First-principles data

We ran r2SCAN on monoclinic In6Sn2Bi intermetallic (C2/c, no. 15) and found that its nearest-neighbour In–In distance is 2.98 Å, its shortest In–Sn bond length is 3.04 Å and its shortest In–Bi bond length is 3.15 Å.
When triclinic magnesium chromium fluoride MgCr2F12 (P-1, no. 2) is calculated with r2SCAN+U+rVV10, the C45 is 3.4 GPa, the C46 is -1.3 GPa and the C56 is -5.4 GPa.